First-principles data

Compound; Space group; Functional; net spin moment [μB/atom]
Ba2O6SrTa; P1, #1; GGA-PBEsol; 0.00